Simulation summary

Calculations on orthorhombic ZnMoTeO6 [P21212, no. 18] with r2SCAN+rVV10 yield a net spin moment of 0.00 μB/atom.

With WC, we obtain for ZrWC [P3m1] an atomic volume of 14.2 Å³/atom.

Calculations on RbPdAuCl4 [P21/c] with r2SCAN meta-GGA yield an enthalpy of formation of -1.03 eV atom⁻¹.

Calculations on monoclinic RbTaOCl4 [C2, no. 5] with r2SCAN+rVV10 yield an atomic volume of 24.3 Å³/atom.